Simulation summary

Cu1 O1 (P4$_2$/mmc, #131) by N12 => conventional cell volume 42.99 Å³, number of formula units Z 2
Sc3GeSe2 (Immm) by r2SCAN => unit cell volume 247.9 Å³, number of atoms in the cell 12, volume per atom 20.65 Å³
yavapaiite-type BaZrP$_2$O$_8$ by CHGNet 0.3.0+D3(BJ) (machine-learned potential) => volume of the unit cell (Z = 2) 365.7 Å³
Au2Cu2AlIn3Te8 (C2) by PBEsol => conventional cell volume 970.9 Å³, number of atoms in the cell 32
Ba1 Tl3 (Cmcm, #63) by r2SCAN => unit cell volume (Z = 4) 528.3 Å³, volume per atom 33.02 Å³
GeSSe (I212121) by LDA (remark: doubtful: it relaxed to a cell whose proportions differ from the given one's by over 8%) => volume of the unit cell (12 atoms) 282.9 Å³
Na1 O1 Rb1 (P4/nmm, #129) by MACE-MPA-0 (machine-learned potential) => unit cell volume (Z = 2) 138.0 Å³
Mn7 P4 (P-6m2, #187) by PBEsol => unit cell volume 125.8 Å³, number of formula units Z 1, volume per atom 11.44 Å³